DFT results

With the study of doping limits (r2SCAN+rVV10, against HSE06's band edges), we obtain for WMoSe3S (P-6m2) a p-type Fermi level limit above Ev of -2.18 eV and an E_CBM − E_pin for n-type doping of -2.22 eV.